compound  symmetry  system  functional  remark  result
AuCu2In  I-4m2  -  LDA  -  density of states within about 0.4 eV of the Fermi level 0.285 states/eV per atom
calcium metagermanate perovskite  Pnma  Al-for-Ge substitution (AlGe)  r2SCAN with HSE06 band edges  -  emission width at 300 K (electron capture at charge 0) 0.64 eV
NH4Ga(NH3)F4  C2/m  -  r2SCAN+rVV10  -  energy above hull 5 meV/atom; cohesive energy 3.73 eV/atom; density 2.75 g/cm³
K3(SeO4)F  I4/mcm  p-type conduction  r2SCAN + SOC  -  Seebeck coefficient at 300 K (doping 1e+18 per cm³) 768 μV/K; Seebeck coefficient at 300 K (doping 1e+19 per cm³) 570 μV/K; Seebeck coefficient at 300 K (doping 1e+20 per cm³) 372 μV/K; Seebeck coefficient at 300 K (doping 1e+21 per cm³) 179 μV/K
Pd3Sb2  Ibam  -  r²SCAN  -  formation energy -0.4 eV/atom
Zn2Sn2As3P  C2  neutral Zn-site vacancy (VZn), Zn-rich regime  r2SCAN+rVV10  -  unrelaxed formation energy 2.95 eV; change of net moment 0.0 μB
β-gallium sesquioxide  C2/m  F-for-O substitution next to a Si-for-Ga substitution (FO–SiGa)  r²SCAN  F_O–Si_Ga(0) has rearranged away from the named sites; at or just beyond a band edge in HSE06  transition level above valence band (+2/0) 3.45 eV
La6N3SeS2  C2/m  (11-2) surface, ending in 3 La over N3SeS2  r²SCAN  -  work function 1.9 eV
Hf3Ni12Zn  P4/mmm  -  r²SCAN  -  states at the Fermi level per eV per atom of its element (Hf 5d) 0.11; states at the Fermi level per eV per atom of its element (Ni 3d) 0.25; states at the Fermi level per eV per atom of its element (Zn 3d) 0.011
BiSb3Te6  R-3m  -  r2SCAN+rVV10  -  rms displacement along one axis at 298 K (Bi) 0.126 Å; rms displacement along one axis at 298 K (Sb) 0.131 Å; rms displacement along one axis at 298 K (Te) 0.115 Å
Ag(001) on YB6(111) (calcium hexaboride structure)  -  -  r2SCAN+rVV10  -  work of separation 1.46 J/m²; work of adhesion (at most twice the metal's surface energy) 1.46 J/m²; contact angle 83 degrees; spacing 1.93 Å
WMo2Se2S4  P3m1  -  r2SCAN+rVV10 and r2SCAN  -  strongest infrared line 294 cm-1; strongest infrared line's intensity 97.7 km/mol; total infrared intensity 148 km/mol; highest polar longitudinal frequency 466 cm-1
MgScRhPt  P-42m  -  LDA  doubtful: it includes the strain energy of another functional's geometry  energy relative to the F-43m order -6.497 meV/atom
Pt4Au5  I4/mmm  (107) slab  r2SCAN+rVV10  -  surface energy 1.6 J/m2
BaGeTeO6  P-6c2  K-for-Ba substitution (KBa), in the growth environment that most promotes this defect  r2SCAN with HSE06 band edges  -  formation energy with Fermi level in mid gap 0.59 eV
YGeSb  Cmcm  -  r²SCAN  -  bulk modulus 73 GPa